compound & symmetry & theory & volume of the conventional unit cell (4 atoms) [Å³] \\
\hline
MgSc2Co & P4/mmm & PET-OMat-S (machine-learned potential) & 78.43 \\